r²SCAN gives EuCu$_2$Ge$_2$ (space group #139) a reflectance at 450 nm of 40 %, a reflectance at 550 nm of 45 %, a reflectance at 633 nm of 45 % and a reflectance at 650 nm of 43 %. r²SCAN predicts that TaMo$_5$ (space group #12) has a reflectance at 450 nm of 59 %, a reflectance at 550 nm of 58 %, a reflectance at 633 nm of 60 % and a reflectance at 650 nm of 61 %. r²SCAN predicts that YRhPdSi$_2$ (space group #119) has a reflectance at 450 nm of 43 %, a reflectance at 550 nm of 53 %, a reflectance at 633 nm of 60 % and a reflectance at 650 nm of 61 %. r²SCAN gives CaPd5 (space group P6/mmm) a reflectance at 450 nm of 56 %, a reflectance at 550 nm of 63 %, a reflectance at 633 nm of 66 % and a reflectance at 650 nm of 67 %. r²SCAN gives SrAu2InAl (space group P4/nmm) a reflectance at 450 nm of 67 %, a reflectance at 550 nm of 75 %, a reflectance at 633 nm of 74 % and a reflectance at 650 nm of 74 %. r²SCAN gives NbPd$_2$Pt (space group #139) a reflectance at 450 nm of 64 %, a reflectance at 550 nm of 57 %, a reflectance at 633 nm of 55 % and a reflectance at 650 nm of 56 %. r²SCAN predicts that Pd$_{12}$GeBi$_3$ (space group #123) has a reflectance at 450 nm of 65 %, a reflectance at 550 nm of 67 %, a reflectance at 633 nm of 66 % and a reflectance at 650 nm of 66 %. r²SCAN predicts that MgRh$_6$Zn (space group #12) has a reflectance at 450 nm of 68 %, a reflectance at 550 nm of 68 %, a reflectance at 633 nm of 70 % and a reflectance at 650 nm of 70 %. r²SCAN predicts that La$_4$RhIn$_3$ (space group #123) has a reflectance at 450 nm of 54 %, a reflectance at 550 nm of 57 %, a reflectance at 633 nm of 57 % and a reflectance at 650 nm of 57 %. r²SCAN predicts that Ca$_6$RhAg$_2$ (space group #189) has a reflectance at 450 nm of 55 %, a reflectance at 550 nm of 61 %, a reflectance at 633 nm of 63 % and a reflectance at 650 nm of 63 %. r²SCAN predicts that Mg$_5$ZnSn (space group #123) has a reflectance at 450 nm of 76 %, a reflectance at 550 nm of 73 %, a reflectance at 633 nm of 70 % and a reflectance at 650 nm of 70 %. r²SCAN+rVV10 predicts that Y$_3$CuTe$_2$ (space group #12) has a reflectance at 450 nm of 32 %, a reflectance at 550 nm of 25 %, a reflectance at 633 nm of 27 % and a reflectance at 650 nm of 27 %. r²SCAN gives Zr5NbRh4 (space group P4/mmm) a reflectance at 450 nm of 42 %, a reflectance at 550 nm of 54 %, a reflectance at 633 nm of 60 % and a reflectance at 650 nm of 62 %. r²SCAN gives Ba$_6$Au$_5$ (space group #71) a reflectance at 450 nm of 26 %, a reflectance at 550 nm of 37 %, a reflectance at 633 nm of 45 % and a reflectance at 650 nm of 48 %. r²SCAN predicts that V$_2$NiCu (space group #123) has a reflectance at 450 nm of 57 %, a reflectance at 550 nm of 51 %, a reflectance at 633 nm of 57 % and a reflectance at 650 nm of 58 %. r²SCAN predicts that Ti$_4$CSb$_2$N (space group #164) has a reflectance at 450 nm of 47 %, a reflectance at 550 nm of 49 %, a reflectance at 633 nm of 57 % and a reflectance at 650 nm of 57 %. r²SCAN predicts that VWRh$_2$ (space group #123) has a reflectance at 450 nm of 61 %, a reflectance at 550 nm of 67 %, a reflectance at 633 nm of 64 % and a reflectance at 650 nm of 63 %. r²SCAN gives Zr2PtZn16 (space group R3m) a reflectance at 450 nm of 49 %, a reflectance at 550 nm of 49 %, a reflectance at 633 nm of 53 % and a reflectance at 650 nm of 54 %. r²SCAN predicts that MgCuAl (space group #69) has a reflectance at 450 nm of 74 %, a reflectance at 550 nm of 74 %, a reflectance at 633 nm of 71 % and a reflectance at 650 nm of 70 %. r²SCAN predicts that Ba$_2$Pd$_3$ (space group #64) has a reflectance at 450 nm of 46 %, a reflectance at 550 nm of 45 %, a reflectance at 633 nm of 43 % and a reflectance at 650 nm of 44 %. r²SCAN predicts that TaPt$_5$Zn$_4$ (space group #123) has a reflectance at 450 nm of 54 %, a reflectance at 550 nm of 61 %, a reflectance at 633 nm of 62 % and a reflectance at 650 nm of 62 %. r²SCAN gives NbRh2Pd (space group P4/mmm) a reflectance at 450 nm of 65 %, a reflectance at 550 nm of 65 %, a reflectance at 633 nm of 63 % and a reflectance at 650 nm of 64 %. r²SCAN predicts that CaY$_2$CSb (space group #123) has a reflectance at 450 nm of 32 %, a reflectance at 550 nm of 29 %, a reflectance at 633 nm of 31 % and a reflectance at 650 nm of 32 %. r²SCAN gives pyrochlore Bi$_2$Rh$_2$O$_7$ a reflectance at 450 nm of 28 %, a reflectance at 550 nm of 20 %, a reflectance at 633 nm of 13 % and a reflectance at 650 nm of 13 %. r²SCAN+rVV10 predicts that Sr$_2$RhSb$_2$ (space group #12) has a reflectance at 450 nm of 33 %, a reflectance at 550 nm of 34 %, a reflectance at 633 nm of 35 % and a reflectance at 650 nm of 36 %. r²SCAN gives Zr2Cu2SnSiAs2 (space group P-4m2) a reflectance at 450 nm of 47 %, a reflectance at 550 nm of 50 %, a reflectance at 633 nm of 51 % and a reflectance at 650 nm of 51 %. r²SCAN gives CaPd2Zn3 (space group Cmcm) a reflectance at 450 nm of 56 %, a reflectance at 550 nm of 61 %, a reflectance at 633 nm of 64 % and a reflectance at 650 nm of 65 %. r²SCAN+rVV10 predicts that InSnSe (space group #164) has a reflectance at 450 nm of 42 %, a reflectance at 550 nm of 38 %, a reflectance at 633 nm of 35 % and a reflectance at 650 nm of 34 %. r²SCAN gives Zr$_3$Ni$_2$IrZn$_3$ (space group #189) a reflectance at 450 nm of 54 %, a reflectance at 550 nm of 53 %, a reflectance at 633 nm of 46 % and a reflectance at 650 nm of 45 %. r²SCAN gives Ir$_5$ZnAl$_4$ (space group #123) a reflectance at 450 nm of 41 %, a reflectance at 550 nm of 45 %, a reflectance at 633 nm of 48 % and a reflectance at 650 nm of 48 %. r²SCAN predicts that Ca$_4$Ga$_2$Sn$_5$ (space group #10) has a reflectance at 450 nm of 66 %, a reflectance at 550 nm of 68 %, a reflectance at 633 nm of 71 % and a reflectance at 650 nm of 71 %. r²SCAN gives LiScPdAl (space group #216) a reflectance at 450 nm of 55 %, a reflectance at 550 nm of 41 %, a reflectance at 633 nm of 52 % and a reflectance at 650 nm of 53 %.